Calculated properties

crystal & space group & functional & remark & total magnetic moment per formula unit [μ_B] \\
\hline
Lu$_2$MgS$_4$ thiospinel & - & r2SCAN0 & - & 0.00 \\
Fe$_2$O$_6$SnSr & P4/mmm & DFT-PBE & another spin order may be lower & 6.86 \\
SeSn$_4$Te$_3$ & P2/c & r2SCAN+rVV10 & - & 0.00 \\
AgBSe$_2$ & I$\bar{4}$2d & r2SCAN+rVV10 & - & 0.00 \\
AuNV$_3$ & Pm$\bar{3}$m & DFT-PBEsol & - & 0.00 \\
CoPt$_5$Rh$_6$ & Immm & DFT-r2SCAN & - & 6.13 \\
MgSn2B2O8 & P-1 & r2SCAN+rVV10 & - & 0.00 \\
Ag$_2$KNbS$_4$ & I$\bar{4}$2m & HSEsol & - & 0.00 \\
LiNb$_2$O$_4$ & Pnnm & DFT-r2SCAN & - & 0.00 \\
B$_6$LiN$_4$ & P$\bar{3}$ & DFT-r2SCAN & the magnetic order is undecided & 0.14 \\
CsLuS$_4$Sn & R$\bar{3}$ & r2SCAN+rVV10 & - & 0.00 \\
Cr$_4$Se$_8$Sn & F$\bar{4}$3m & DFT-r2SCAN & the magnetic order is undecided & 11.94 \\
Y3Co7Pt2 & R-3m & rev-vdW-DF2 & another spin order may be lower & 7.79 \\
TiBr$_2$ (titanium dibromide) & P$\bar{3}$m1 & RPBE & it relaxed far from the starting structure; in its own antiferromagnetic order & 0.00 \\
Ba$_3$CrO$_6$Sr & C2/c & DFT-r2SCAN & another spin order may be lower & 2.00 \\
Al3CO2 & P3 & r2SCAN+rVV10 & - & 0.10 \\